Calculated properties

Crystal	Symmetry	Functional	Magnetic moment [μB/atom]
PtI2	Pnma	r2SCAN+D4	0.00
Pd2BeAl	P2_1	DFT-r2SCAN	0.00
IrO(OH)	R3m	DFT-r2SCAN	0.00
NaMnBi	P4/nmm	r2SCAN+rVV10	0.00